DFT results

Crystal & Symmetry & Functional & E_above_hull [meV atom⁻¹] & Energy of cohesion [eV per atom] & N(E$_F$) [per eV per atom] & γ$_{band}$ [mJ/(mol K²)] & Calculated density [g/cc] \\
\hline
InMn$_8$V$_3$ & P3m1 & r2SCAN & 189 & 3.46 & 0.76 & 21.4 & 6.76 \\